Simulation summary

compound  symmetry  theory  result
MgAl2Si2  #164  r²SCAN  unit cell volume 95.40 Å³; number of atoms in the cell 5; volume per atom 19.08 Å³
In2SiS4  C2/m  r²SCAN  volume of the conventional unit cell 300.2 Å³; number of formula units Z 2
BaLaZn3In  #156  r²SCAN  volume of the conventional unit cell 163.1 Å³; number of formula units Z 1
IrSnS  #14  PET-OMat-S (machine-learned potential)  cell volume V 230.8 Å³; number of formula units Z 4
Cu7Pb  Fm-3m  r²SCAN  volume of the unit cell (Z = 4) 425.7 Å³
WSeO6  #123  PET-OMat-S (machine-learned potential)  cell volume V (Z = 1) 108.4 Å³
Y3ScAl4O12  #6  r²SCAN  cell volume 199.6 Å³; number of formula units Z 1
osarsite (OsAsS)  P21/c  r²SCAN  volume of the unit cell 196.8 Å³; number of formula units Z 4; volume per atom 16.40 Å³
MgCd2ZnO4  #156  r²SCAN  unit cell volume 112.3 Å³; number of formula units Z 1
BaPd2Bi2  #123  GGA-PBEsol  unit-cell volume 133.6 Å³; number of atoms in the cell 5
Cs2PdTeO6  #164  revTPSS  unit cell volume 195.6 Å³; number of atoms in the cell 10
Pt6In8Si  #148  HSE  cell volume V (hexagonal axes, Z = 3) 874.4 Å³; volume per atom 19.43 Å³
In3GaTeS3  #6  GGA-PBEsol  volume of the conventional unit cell 194.9 Å³; number of atoms in the cell 8
CaNiIn  #62  r²SCAN  unit cell volume (Z = 4) 250.3 Å³; volume per atom 20.86 Å³
LaPtAl  #62  r²SCAN  unit cell volume 261.2 Å³; number of atoms in the cell 12
Ag  #225  GGA-PBEsol  unit cell volume 66.56 Å³; number of atoms in the cell 4